Computed values

| compound | space group | functional | result |
|---|---|---|---|
| Li4Be3(PO4)3Br | P-43n | r2SCAN | computed Eg^dir 6.68 eV |
| Pb7O4(BO3)Br3 | C2/c | HSE06, corrected for spin-orbit coupling | computed Eg^dir 2.84 eV |
| ZnSeO4 | Cmcm | HSE06 | computed Eg^dir 4.58 eV; computed Eg (with SOC) 4.23 eV |
| Bi2OSe2 | Ibam | HSE06 | computed Eg^dir 1.71 eV; computed Eg (with SOC) 1.15 eV; computed minimum direct band gap with spin-orbit coupling 1.20 eV |
| K2HfSi3O9 | P63/m | HSE06 | computed Eg^dir 6.84 eV; computed Eg (with SOC) 6.66 eV; computed minimum direct band gap with spin-orbit coupling 6.83 eV |
| PCl5 | C2/m | HSE06 | computed Eg^dir 3.19 eV; computed Eg (with SOC) 3.13 eV |
| Na6WP4 | P63mc | HSE06 | computed Eg^dir 1.91 eV |
| HgZnTe2 | Pmc21 | HSE06 | computed Eg^dir 1.00 eV; computed Eg (with SOC) 0.73 eV; computed minimum direct band gap with spin-orbit coupling 0.73 eV |
| TiMn2P12 | C2/c | HSE06 | computed Eg^dir 0.68 eV |
| RbSr(CO3)F | P-6m2 | HSE06 | computed Eg^dir 5.96 eV; computed Eg (with SOC) 5.96 eV |
| KAmSe2 | R-3m | HSE06 | computed Eg^dir 1.69 eV |
| NH4CdBr3 | Pnma | HSE06 | computed Eg^dir 4.19 eV; computed Eg (with SOC) 4.00 eV |